First-principles data

Q: What does G0W0@r²SCAN (with r²SCAN's spin-orbit coupling added) give for SrB2O4 [Pbca, orthorhombic]?
A: The computed direct QP gap (G₀W₀+SOC) is 8.25 eV and the computed Eg,dir − Eg (G0W0+SOC) is 0.00 eV.

Q: What does G0W0@r²SCAN (with r²SCAN's spin-orbit coupling added) give for ZrSnS3 [Pnma, orthorhombic]?
A: The computed direct QP gap (G₀W₀+SOC) is 1.54 eV and the computed Eg,dir − Eg (G0W0+SOC) is 0.00 eV.

Q: What does G0W0@r²SCAN (with r²SCAN's spin-orbit coupling added) give for Ba3Al3N5 [P-1, triclinic]?
A: The computed direct QP gap (G₀W₀+SOC) is 3.12 eV and the computed Eg,dir − Eg (G0W0+SOC) is 0.08 eV.

Task: estimate the G0W0@r²SCAN (with r²SCAN's spin-orbit coupling added) result for Cs3Li2ScCl2F6 [P-3m1].
Answer: computed direct QP gap (G₀W₀+SOC) 8.74 eV and computed Eg,dir − Eg (G0W0+SOC) 0.00 eV

Q: What does G0W0@r²SCAN (with r²SCAN's spin-orbit coupling added) give for Sr4PdO6 [R-3c, rhombohedral]?
A: The computed direct QP gap (G₀W₀+SOC) is 3.71 eV and the computed Eg,dir − Eg (G0W0+SOC) is 0.00 eV.

Task: estimate the G0W0@r²SCAN (with r²SCAN's spin-orbit coupling added) result for CdBeTe2 [Pna21].
Answer: computed direct QP gap (G₀W₀+SOC) 2.83 eV and computed Eg,dir − Eg (G0W0+SOC) 0.00 eV